{"formula": "Zr2GaSn", "sg": "P21/m", "xc": "DFT (r2SCAN)", "G [GPa]": 60.5, "Young's modulus (Y) [GPa]": 154, "Poisson's ratio": 0.27, "ρ [g/cc]": 7.30, "B [GPa]": 113, "Ranganathan–Ostoja-Starzewski anisotropy index": 1.3}
{"formula": "BaGa2Sb2O7", "sg": "C2", "xc": "r2SCAN+rVV10", "G [GPa]": 19, "Young's modulus (Y) [GPa]": 48}
{"formula": "LaAuAl2", "sg": "Cmcm", "xc": "DFT (r2SCAN)", "G [GPa]": 46.1, "Young's modulus (Y) [GPa]": 118, "Poisson's ratio": 0.28, "ρ [g/cc]": 7.63, "B [GPa]": 88.5, "Ranganathan–Ostoja-Starzewski anisotropy index": 0.43}
{"formula": "Nb2WO5I6", "sg": "C2", "xc": "r2SCAN+D4", "G [GPa]": 11, "Young's modulus (Y) [GPa]": 29}
{"formula": "La4RuSi", "sg": "C2/c", "xc": "DFT (r2SCAN)", "G [GPa]": 19.3, "Young's modulus (Y) [GPa]": 49.1, "Poisson's ratio": 0.27, "ρ [g/cc]": 6.45, "B [GPa]": 34.5, "Ranganathan–Ostoja-Starzewski anisotropy index": 0.66}
{"formula": "Ba2Rh5Sn4", "sg": "Fmmm", "xc": "DFT (r2SCAN)", "G [GPa]": 40.5, "Young's modulus (Y) [GPa]": 106, "Poisson's ratio": 0.31, "ρ [g/cc]": 8.30, "B [GPa]": 86.6, "Ranganathan–Ostoja-Starzewski anisotropy index": 0.51}
{"formula": "Zr4Mo3", "sg": "P6/mmm", "xc": "DFT (r2SCAN)", "G [GPa]": 41.4, "Young's modulus (Y) [GPa]": 114, "Poisson's ratio": 0.37, "ρ [g/cc]": 7.90, "B [GPa]": 146, "Ranganathan–Ostoja-Starzewski anisotropy index": 0.37}
{"formula": "LaRh2GeP", "sg": "P4/nmm", "xc": "DFT (r2SCAN)", "G [GPa]": 58, "Young's modulus (Y) [GPa]": 155}
{"formula": "MgBeSi2P4", "sg": "C2", "xc": "r2SCAN+rVV10", "G [GPa]": 52, "Young's modulus (Y) [GPa]": 132}
{"formula": "TlFe2S3", "sg": "P21/m", "xc": "DFT (r2SCAN)", "G [GPa]": 9.2, "Young's modulus (Y) [GPa]": 23.4, "Poisson's ratio": 0.28, "ρ [g/cc]": 4.94, "B [GPa]": 13.4, "Ranganathan–Ostoja-Starzewski anisotropy index": 4.2, "experiment": "TlFe2S3 (picotpaulite): density = 5.23 g/cm³"}
{"formula": "CsLuZnS3", "sg": "Cmcm", "xc": "r2SCAN+rVV10", "G [GPa]": 24.3, "Young's modulus (Y) [GPa]": 59.4, "Poisson's ratio": 0.22, "ρ [g/cc]": 5.04, "B [GPa]": 34.1, "Ranganathan–Ostoja-Starzewski anisotropy index": 0.97}
{"formula": "La2GaGe2", "sg": "Immm", "xc": "r2SCAN+rVV10", "G [GPa]": 38, "Young's modulus (Y) [GPa]": 96}
{"formula": "SrLaMnSbO6", "sg": "Pc", "xc": "r2SCAN+U", "G [GPa]": 64.1, "Young's modulus (Y) [GPa]": 167, "Poisson's ratio": 0.30, "ρ [g/cc]": 6.25, "B [GPa]": 142, "Ranganathan–Ostoja-Starzewski anisotropy index": 0.13}
{"formula": "AuCrSnS3", "sg": "Cmcm", "xc": "DFT (r2SCAN)", "G [GPa]": 31.9, "Young's modulus (Y) [GPa]": 81.9, "Poisson's ratio": 0.28, "ρ [g/cc]": 6.19, "B [GPa]": 60.5, "Ranganathan–Ostoja-Starzewski anisotropy index": 0.81}
{"formula": "Pd8Au2Te", "sg": "C2/m", "xc": "DFT (r2SCAN)", "G [GPa]": 33.5, "Young's modulus (Y) [GPa]": 94.0, "Poisson's ratio": 0.40, "ρ [g/cc]": 13, "B [GPa]": 164, "Ranganathan–Ostoja-Starzewski anisotropy index": 3.4}
{"formula": "Rh2SnTe", "sg": "P21/c", "xc": "DFT (r2SCAN)", "G [GPa]": 50.7, "Young's modulus (Y) [GPa]": 135, "Poisson's ratio": 0.33, "ρ [g/cc]": 9.95, "B [GPa]": 128, "Ranganathan–Ostoja-Starzewski anisotropy index": 1.1}
{"formula": "Ta6Mo5Fe", "sg": "Immm", "xc": "DFT (r2SCAN)", "G [GPa]": 91.2, "Young's modulus (Y) [GPa]": 241, "Poisson's ratio": 0.32, "ρ [g/cc]": 13.8, "B [GPa]": 227, "Ranganathan–Ostoja-Starzewski anisotropy index": 0.34}
{"formula": "Pt2RhSn", "sg": "P4/mmm", "xc": "DFT (r2SCAN)", "G [GPa]": 91.9, "Young's modulus (Y) [GPa]": 243, "Poisson's ratio": 0.32, "ρ [g/cc]": 16, "B [GPa]": 225, "Ranganathan–Ostoja-Starzewski anisotropy index": 0.12}
{"formula": "Sr5Mg2In", "sg": "Pbam", "xc": "DFT (r2SCAN)", "G [GPa]": 11.0, "Young's modulus (Y) [GPa]": 27.5, "Poisson's ratio": 0.25, "ρ [g/cc]": 3.08, "B [GPa]": 18.2, "Ranganathan–Ostoja-Starzewski anisotropy index": 0.41}
{"formula": "Cr3(PO4)2", "sg": "P21/c", "xc": "r2SCAN+U", "G [GPa]": 45.9, "Young's modulus (Y) [GPa]": 120, "Poisson's ratio": 0.31, "ρ [g/cc]": 3.75, "B [GPa]": 103, "Ranganathan–Ostoja-Starzewski anisotropy index": 0.99}
{"formula": "BaCu2O4", "sg": "P4/mnc", "xc": "DFT (r2SCAN)", "G [GPa]": 25, "Young's modulus (Y) [GPa]": 67}
{"formula": "AgCuTh2N2Te2", "sg": "P-4m2", "xc": "DFT (r2SCAN)", "G [GPa]": 22, "Young's modulus (Y) [GPa]": 60}
{"formula": "Ba3CuRu2O9", "sg": "C2/m", "xc": "DFT (r2SCAN)", "G [GPa]": 71.9, "Young's modulus (Y) [GPa]": 185, "Poisson's ratio": 0.28, "ρ [g/cc]": 6.95, "B [GPa]": 138, "Ranganathan–Ostoja-Starzewski anisotropy index": 0.46}
{"formula": "Pd2ZnAl", "sg": "Fm-3m", "xc": "DFT (r2SCAN)", "G [GPa]": 42.6, "Young's modulus (Y) [GPa]": 118, "Poisson's ratio": 0.38, "ρ [g/cc]": 9.02, "B [GPa]": 167, "Ranganathan–Ostoja-Starzewski anisotropy index": 5.3}